DFT results

Within r2SCAN, SrIrPdGaSn in #129 is found to have a computed electronic band gap E_g with SOC included of 0.00 eV.

Cs2KMnCl6 in #139 was studied in r2SCAN + spin-orbit coupling, where its orbital moment μ_L of Mn for spins parallel to the c axis equals -0.010 μB.

Within r2SCAN+rVV10, Sr5Ga2P6 in #55 is found to have a V_zz at the Ga nucleus of 9.28 ×10²¹ V/m², a quadrupole asymmetry parameter for gallium of 0.10, an absolute value of eQV_zz/h at the gallium nucleus of 38.4 MHz and a frequency of the uppermost Ga NQR line of 19.2 MHz.

P-type conduction in GeNb2O6 in #15 was studied in r2SCAN + spin-orbit coupling, where its thermoelectric power (TEP) at 300 K with doping of 1e+18 per cubic centimetre equals 632 μV/K, its thermoelectric power (TEP) at 300 K with doping of 1e+19 per cubic centimetre equals 434 μV/K, its thermoelectric power (TEP) at 300 K with doping of 1e+20 per cubic centimetre equals 238 μV/K and its thermoelectric power (TEP) at 300 K with doping of 1e+21 per cubic centimetre equals 70 μV/K.